DFT results

| Formula | Symmetry | Theory | Remark | Total spin moment per formula unit [μB] |
|---|---|---|---|---|
| CaFe4Sb12 skutterudite | - | revPBE+D3 | - | 1.97 |
| monoclinic NaAg3Fe4F12 | No. 6 | r2SCAN | - | 0.00 |
| tetragonal GdCoPb5 | No. 123 | PBEsol+U+SOC | another spin order may be lower | 7.84 |
| orthorhombic KNb3O7 | No. 47 | r2SCAN | - | 0.00 |
| cubic CoS2 | No. 205 | rVV10 | - | 1.00 |
| LiVF4 | Cmmm | LDA | another spin order may be lower | 2.00 |
| RbCrSe2 | I-4m2 | PBEsol+SOC | another spin order may be lower | 3.00 |
| trigonal CsInO | No. 152 | r²SCAN+rVV10 | - | 0.00 |